DFT results

Task: estimate the r²SCAN+rVV10 result for C24H22Mn3N28 (C2, No. 5).
Answer: hole eff. mass (7° from a) 18 mₑ and hole mass along the b-axis 48 mₑ

Q: What does r²SCAN give for BaCeP2O8 (C2/c, No. 15)?
A: The hole mass parallel to the c-axis is 1.9 mₑ, the hole mass along the b-axis is 3.3 mₑ and the hole effective mass perpendicular to the bc plane is 42 mₑ.

Q: What does r²SCAN+U+rVV10 give for CoCuTlCl4 (I-4, No. 82)?
A: The mh (∥ ab) is 8.7 mₑ and the hole mass parallel to the c-axis is 6.9 mₑ.

Task: estimate the r²SCAN+rVV10 result for Ga5CuTe8 (P-42m, No. 111).
Answer: mh (∥ ab) 0.49 mₑ and hole mass parallel to the c-axis 1.4 mₑ

Task: estimate the r²SCAN+rVV10 result for MgTe (P63/mmc, No. 194).
Answer: mh (∥ ab) 1.6 mₑ and hole mass parallel to the c-axis 0.38 mₑ

Task: estimate the r²SCAN+U result for MgMn2Fe2P4O16 (Pm, No. 6).
Answer: hole mass along the b-axis 2.7 mₑ

Q: What does r²SCAN+U give for Na2Mn(SeO4)2·2H2O (P21/c, No. 14)?
A: The hole mass along the b-axis is 33 mₑ.

Q: What does r²SCAN+rVV10 give for CdLiCl3 (P21/m, No. 11)?
A: The hole eff. mass (21° from a) is 2.4 mₑ, the hole mass along the b-axis is 4.0 mₑ and the hole mass 8° off [101] is 5.0 mₑ.

Q: What does r²SCAN+rVV10 give for SnSr3Te4 (P4/mmm, No. 123)?
A: The mh (∥ ab) is 0.11 mₑ.

Q: What does r²SCAN+rVV10 give for BiCaTlCl6 (P-31c, No. 163)?
A: The mh (∥ ab) is 1.1 mₑ and the hole mass parallel to the c-axis is 1.2 mₑ.

Q: What does r²SCAN+rVV10 give for AgInCl5 (C2/c)?
A: The hole mass along the b-axis is 6.1 mₑ, the hole mass 14° off [10−1] is 18 mₑ and the hole mass 7° off [101] is 27 mₑ.

Q: What does r²SCAN give for gamma-Sb2O3?
A: The m*h,a is 1.6 mₑ, the hole mass parallel to the c-axis is 1.8 mₑ and the hole mass along the b-axis is 8.3 mₑ.